First-principles data

## SrCa2Ag2 (P4/mbm)
r2SCAN meta-GGA results
energy of formation: -0.22 eV/atom

## Gd2BiO2 (I4/mmm)
r2SCAN meta-GGA results
energy of formation: -2.87 eV/atom

## tetragonal Al16 Ir3 Sc4 (P4/mmm, No. 123)
r2SCAN meta-GGA results
energy of formation: -0.66 eV/atom

## C14H19N3O3 (P21)
r2SCAN+rVV10 results
energy of formation: -0.27 eV/atom

## tetragonal Al4 Ca2 Ge2 Pt1 (I4/mmm, No. 139)
r2SCAN meta-GGA results
energy of formation: -0.76 eV/atom

## monoclinic C4 Cr1 Mo2 W1 (Cm, No. 8)
DFT (PBEsol) results
energy of formation: -0.16 eV/atom

## orthorhombic C2 Si1 V1 (Pmn21, No. 31)
DFT-LDA results
remark: doubtful: it includes the strain energy of another functional's geometry
energy of formation: 0.13 eV/atom

## cubic Ba1 Po1 (Fm-3m, No. 225)
r2SCAN meta-GGA results
energy of formation: -1.89 eV/atom